## magnesium germanium phosphide (space group I$\bar{4}$2d), $\mathrm{Ge_{Mg}}$ defect, growth conditions most conducive to defect formation
r2SCAN with HSE06 band edges results
midgap formation energy: 1.32 eV

## Zr-Ta compound Zr$_{3}$Ta$_{4}$ (space group I4/mmm)
DFT (r2SCAN) results
DOS at the Fermi level (SOC included): 1.12 per eV per atom
cohesive energy including spin-orbit coupling: 6.59 eV atom⁻¹